Bi4WO8Te (Pnc2)
functional: r²SCAN
unit-cell volume: 455.6 Å³
number of atoms in the cell: 28
volume per atom: 16.27 Å³

RbScSnO4 (Pm)
functional: r²SCAN
unit-cell volume (Z = 1): 117.2 Å³